First-principles data

Task: estimate the r²SCAN shifted to the HSE06 gap result for NpZnLi4O6 (C2).
Answer: n∞ 1.99, optical permittivity ε_opt 3.96, refractive index at 589 nm 2.04, optical birefringence (λ → ∞) 0.070, optical anisotropy Δn (589 nm) 0.077 and Abbe coefficient 29

Task: estimate the DFT (r2SCAN) result for the 121Sb nuclear gamma resonance (NGR) spectrum of skutterudite Os4LaSb12.
Answer: Sb isomer shift δ (vs. InSb) 0.08 mm/s, quadrupolar coupling constant at the Sb nucleus 8.84 mm/s, Vzz(Sb) -20.2 ×10²¹ V/m² and Sb quadrupolar asymmetry parameter ηQ 0.41

Q: What does DFT (r2SCAN) give for SnCuY3S7 (P63)?
A: The elastic tensor component C11 is 114 GPa, the elastic tensor component C12 is 41.0 GPa, the elastic tensor component C13 is 47.8 GPa, the elastic tensor component C33 is 79.7 GPa and the elastic tensor component C44 is 31.5 GPa.

Q: What does DFT (r2SCAN) give for FeV11 (Immm)?
A: The Vzz(Fe) is 0.41 ×10²¹ V/m² and the Fe quadrupolar asymmetry parameter ηQ is 0.08.

Q: What does DFT (r2SCAN) give for AlB2-type VB2 (P6/mmm)?
A: The magnetic moment per atom is 0.0 μB/atom.

Task: estimate the DFT (r2SCAN) result for RhLiRb2F6 (R-3m).
Answer: energy above hull (E_hull) 0.0 meV/atom, cohesive energy 4.05 eV/atom and mass per unit volume 4.57 g/cm^3

Task: estimate the r²SCAN+rVV10 result for Ge4TeSe3 (R3m).
Answer: atomic volume 24 Å³/atom

Task: estimate the r²SCAN+rVV10 result for CoSi2(111) [Fm-3m] on BiVO4(110) [C2/c].
Answer: shortest interatomic distance across the interface 1.69 Å and interface dipole barrier 0.970 eV